crystal; symmetry; case; theory; remark; result
K₂Li₂SnTe₄; -; (110) thin film, ~9 Å thick, indexed on the ordered crystal's axes, outermost Te replaced by S; PBEsol; -; ionization energy 5.4 eV
At₂Pb; -; nanosheet; rVV10; -; ionization energy 6.0 eV
ScSb3Se4Te2; -; sheet, +1% uniaxial strain in its plane, at right angles to a shortest lattice vector; r2SCAN; doubtful; ionization energy 5.9 eV
(101̄)-oriented Ca₂SnSrTe₄ surface; P2/m, No. 10; CaSnTe₂-terminated, with SrCaTe₂ beneath, from the bulk band edges; HSE06; -; surface ionization energy 5.2 eV